orthorhombic YTa2N4 (Cmcm, no. 63) by r²SCAN => magnetic moment 0.00 μB/formula unit
NaBCl4 (I-42m) by r²SCAN => magnetic moment 0.00 μB/formula unit
cubic Ba4CrSn3O12 (Im-3m, no. 229) by r2SCAN+U => magnetic moment 2.0 μB/formula unit
tetragonal Ti2Ni2B3C2 (I4/mmm, no. 139) by PBE => magnetic moment 0.00 μB/formula unit
trigonal Tl2InBr2Cl (P-3m1, no. 164) by r2SCAN+rVV10 => magnetic moment 0.00 μB/formula unit
Li2AlTeI3 (Cm) by r2SCAN+rVV10 => magnetic moment 0.00 μB/formula unit
monoclinic Mo2Pt (C2/m, no. 12) by r²SCAN => magnetic moment 0.00 μB/formula unit
K2V3O8 (P4bm) by r²SCAN => magnetic moment 1.00 μB/formula unit
tetragonal ZrCuGe (I4/mmm, no. 139) by PBEsol => magnetic moment 0.00 μB/formula unit
Ca2AlSbO6 (R-3) by r²SCAN => magnetic moment 0.00 μB/formula unit
La2ICl2 (C2/m) by r2SCAN+rVV10 => magnetic moment 0.00 μB/formula unit
Bi3InSe6 (Pm) by r2SCAN+rVV10 => magnetic moment 0.00 μB/formula unit
Y3Ta3OsIr4PtSb6 (P-62m) by r²SCAN => magnetic moment 0.00 μB/formula unit
Cd2FeSbO6 (P21/c) by r²SCAN => magnetic moment 0.00 μB/formula unit
rhombohedral KBaY(BO3)2 (R3m, no. 160) by r²SCAN => magnetic moment 0.00 μB/formula unit
InCr5Se8 (F-43m) by r²SCAN => magnetic moment 16.99 μB/formula unit
Zr2VIn3 (R-3m) by r²SCAN (remark: another spin order may be lower) => magnetic moment 1.69 μB/formula unit
orthorhombic SrLa4O6 (Cmcm, no. 63) by r²SCAN => magnetic moment 0.00 μB/formula unit
orthorhombic Er2Au (Pnma, no. 62) by r²SCAN (remark: 4f moments left out) => magnetic moment 0.00 μB/formula unit
tetragonal CrNi4Cu2Al (I4/mmm, no. 139) by PBE => magnetic moment 3.08 μB/formula unit
orthorhombic germylrubidium (RbGeH3) (Pnma, no. 62) by r2SCAN+rVV10 => magnetic moment 0.00 μB/formula unit
SrScGe (I4/mmm) by r²SCAN => magnetic moment 0.00 μB/formula unit
NaLuO2 (R3m) by HSE06 => magnetic moment 0.00 μB/formula unit
tetragonal ytterbium dicarbide (YbC2) (I4/mmm, no. 139) by r²SCAN => magnetic moment 0.2 μB/formula unit